Computed values

When Au<sub>2</sub>HgCl<sub>2</sub>Br<sub>2</sub> in No. 5 (on the lattice of Ag2HgCl2Br2) is calculated with r²SCAN, the lowest optical phonon frequency at Γ (imaginary shown as negative) is -28.64 cm-1. When VCrPd<sub>6</sub> in No. 123 is calculated with r²SCAN, the V 3d partial density of states at the Fermi level per eV per V atom is 1.47, the Cr 3d partial density of states at the Fermi level per eV per Cr atom is 1.25 and the Pd 4d partial density of states at the Fermi level per eV per Pd atom is 0.75. When Nb<sub>4</sub>Co<sub>4</sub>Si<sub>7</sub> in No. 139 is calculated with PBEsol+DMFT at 600 K with a fixed double counting, the smaller of the magnetic-ion shares of the valence and conduction band edge states in DMFT, taken as 0 when no gap exists or a wide band sets it is 0.00 %. When SrIrGe2 in Cmcm is calculated with r²SCAN, the per-atom electron population of the occupied Ir(5d) states is 8.2, the normalized first moment of the occupied Ir 5d projected density of states about E<sub>F</sub> is -2.99 eV, the per-atom electron population of the occupied Ge(4s) states is 1.5, the normalized first moment of the occupied Ge 4s projected density of states about E<sub>F</sub> is -8.67 eV, the per-atom electron population of the occupied Ge(4p) states is 3.0 and the normalized first moment of the occupied Ge 4p projected density of states about E<sub>F</sub> is -3.26 eV.